{"compound": "Li3MnPtO6", "space_group": "C2", "method": "DFT-r2SCAN", "conventional cell volume [Å³]": 212.1, "number of atoms in the cell": 22, "volume per atom [Å³]": 9.640}
{"compound": "rhombohedral In6O12Re", "space_group": "R-3, rhombohedral", "method": "DFT-r2SCAN", "cell volume (hexagonal axes, Z = 3) [Å³]": 701.7}
{"compound": "zinc-blende indium(III) phosphide", "method": "DFT-PBEsol", "unit cell volume [Å³]": 202.6, "number of atoms in the cell": 8, "volume per atom [Å³]": 25.33}
{"compound": "tetragonal niobium phosphide", "space_group": "I41md, tetragonal", "method": "PET-MAD-S 1.6 (machine-learned potential)", "volume of the unit cell (8 atoms) [Å³]": 127.9}
{"compound": "tetragonal IrPdPt", "space_group": "P4/nmm, tetragonal", "method": "r2SCAN+rVV10", "cell volume [Å³]": 87.72, "number of atoms in the cell": 6}
{"compound": "rhombohedral GeHfMg2O6", "space_group": "R3, rhombohedral", "method": "DFT-HSE06", "unit cell volume (hexagonal axes, 30 atoms) [Å³]": 314.0}
{"compound": "K3Co(NO2)6", "space_group": "Fm-3", "method": "r2SCAN+U", "unit cell volume (88 atoms) [Å³]": 1140}
{"compound": "Mo4Ru3Al", "space_group": "Pmmm", "method": "MACE-MPA-0 (machine-learned potential)", "cell volume V [Å³]": 120.0, "number of formula units Z": 1}